DFT results

1. Ti2DyNaO6 in R3, #146: DFT-PBEsol algebraically smallest principal piezoelectric strain constant under a polar-axis field -0.4 pC/N, maximum thickness-shear electromechanical coupling coefficient k² 43.1 %, largest transverse piezoelectric stress coefficient e31,f of a film clamped in plane 4.00 C/m², max. harvester FoM e31,f²/ε 25.0 GPa